First-principles data

TiN/HfO₂ (2.1 nm)/SiO₂ (0.7 nm) stack with 1 Al and 2 Zr in the cap plane, 3 vacancies in the oxygen plane, 4 vacancies in the contact plane and 1 C in the second plane by PBE -> threshold gate voltage 0.455 V, log10 of the gate leakage current density -6.10 A/cm², channel carrier density n_s 3.33 10¹²/cm², metal gate EWF 4.66 eV, W_sep 8.88 J m⁻²